r2SCAN run on V4AuAl3 in Immm finished: states at the Fermi level per eV per atom of its element (V 3d) = 0.87, states at the Fermi level per eV per atom of its element (Au 5d) = 0.15, states at the Fermi level per eV per atom of its element (Al 3p) = 0.15
r2SCAN run on Rb₃NaV₂O₇ in C2/m finished: energy above hull = 0.0 meV/atom, cohesive energy = 4.96 eV/atom, density = 3.60 g/cm³
r2SCAN run on calcium selenide (CaSe) in P6₃/mmc, (112̄8) slab finished: surface energy = 0.69 J/m2
r2SCAN + SOC run on BaSeF₆ in R3̄m finished: valence spin splitting = 0.00 meV, valence spin splitting coefficient α = 0.00 eV Å, conduction spin splitting = 0.00 meV, conduction spin splitting coefficient α = 0.00 eV Å